r2SCAN meta-GGA predicts that Li₁₂Zn₃Al₃Sn₂ [R3m] has a mass density of 3.13 g/cm3, an energy above the lowest-energy combination of other phases of 21 meV/atom, a crystal binding energy relative to isolated atoms of 2.33 eV atom⁻¹ and a DOS at EF of 0.23 per eV per atom.

r²SCAN+rVV10 gives C₂₀Sb₃O₂F₅ [P1] a mass density of 3.05 g/cm3, an energy above the lowest-energy combination of other phases of 40 meV/atom and a crystal binding energy relative to isolated atoms of 6.44 eV atom⁻¹.

r2SCAN meta-GGA predicts that CsK3Se2 [P-3m1] has a mass density of 2.75 g/cm3, an energy above the lowest-energy combination of other phases of 34 meV/atom and a crystal binding energy relative to isolated atoms of 2.65 eV atom⁻¹.

r2SCAN meta-GGA gives ZrTcAl [Cmcm] a mass density of 7.04 g/cm3, an energy above the lowest-energy combination of other phases of -12 meV/atom, a crystal binding energy relative to isolated atoms of 5.74 eV atom⁻¹ and a DOS at EF of 0.72 per eV per atom.